r²SCAN predicts that Mg8Pt2Au (space group C2/m) has a unit cell volume (Z = 2) of 416.2 Å³.
r²SCAN gives Nb2NO6F (space group Cm) a unit cell volume of 255.6 Å³ and a number of atoms in the cell of 20.
PET-OMat-S (machine-learned potential) gives Si3Ge2Sn (space group Cm) a unit cell volume (24 atoms) of 571.4 Å³ and a volume per atom of 23.81 Å³.
r2SCAN+U gives TlNiInI6 (space group P21/c) a unit cell volume of 3326 Å³, a number of atoms in the cell of 72 and a volume per atom of 46.20 Å³.